We ran an independent-particle absorption spectrum (r2SCAN, shifted to HSE06's gap) on tetragonal BeTe<sub>2</sub>Zn (space group P-4m2, no. 115) and found that its calculated absorption onset offset E<sub>onset</sub> − E<sub>g</sub> is 0.73 eV, its birefringence Δn at 589 nm is 0.029 and its 589 nm refractive index is 2.89. When orthorhombic BaS<sub>5</sub>SeSrZr<sub>2</sub> (space group Pmc2<sub>1</sub>, no. 26) (gap: own, wavelength: 1550, thickness: 500) is calculated with r²SCAN, the calculated absorption onset offset E<sub>onset</sub> − E<sub>g</sub> is 0.12 eV, the calculated Kane energy parameter of the lowest vertical band-to-band transition is 0.00 eV, the 1550 nm refractive index is 2.84 and the birefringence Δn at 1550 nm is 0.104. When cubic O<sub>8</sub>Po<sub>3</sub>Ti (space group Ia-3, no. 206) (gap: HSE06, wavelength: 589, thickness: 500) is calculated with an independent-particle absorption spectrum (r2SCAN, shifted to HSE06's gap), the calculated absorption onset offset E<sub>onset</sub> − E<sub>g</sub> is 0.05 eV, the 589 nm refractive index is 2.46 and the birefringence Δn at 589 nm is 0.000. We ran an independent-particle absorption spectrum (r2SCAN, shifted to HSE06's gap) on monoclinic Bi<sub>3</sub>O<sub>12</sub>RuSr<sub>2</sub> (space group C2, no. 5) (gap: HSE06, wavelength: 589, thickness: 500) and found that its calculated absorption onset offset E<sub>onset</sub> − E<sub>g</sub> is 0.08 eV, its 589 nm refractive index is 2.41 and its birefringence Δn at 589 nm is 0.547.